DFT results

Task: estimate the r2SCAN+U shifted to the HSE06 gap result for TiCrO4 (space group P2/c, monoclinic).
Answer: n(0) 2.87, high-frequency relative permittivity 8.22, index of refraction n for 589 nm light 2.81, long-wavelength birefringence 0.797, birefringence at a wavelength of 589 nm 0.471 and direct-transition absorption onset at α = 1 × 10⁴ cm⁻¹ 1.76 eV

Task: estimate the r2SCAN+U+rVV10 shifted to the HSE06 gap result for C3H8CoN2O6 (space group P212121, orthorhombic).
Answer: n(0) 1.56, high-frequency relative permittivity 2.44, index of refraction n for 589 nm light 1.58, long-wavelength birefringence 0.029, birefringence at a wavelength of 589 nm 0.029 and constringence 48

Q: What does r2SCAN shifted to the HSE06 gap give for SnGaLiF6 (space group P312, trigonal)?
A: The n(0) is 1.63, the high-frequency relative permittivity is 2.65, the index of refraction n for 589 nm light is 1.66, the long-wavelength birefringence is 0.007, the birefringence at a wavelength of 589 nm is 0.005 and the constringence is 32.

Q: What does r2SCAN+rVV10 shifted to the HSE06 gap give for VMnCs2Se4 (space group Fddd, orthorhombic)?
A: The n(0) is 2.18, the high-frequency relative permittivity is 4.77, the index of refraction n for 589 nm light is 2.62, the long-wavelength birefringence is 0.316, the birefringence at a wavelength of 589 nm is 1.102 and the direct-transition absorption onset at α = 1 × 10⁴ cm⁻¹ is 2.18 eV.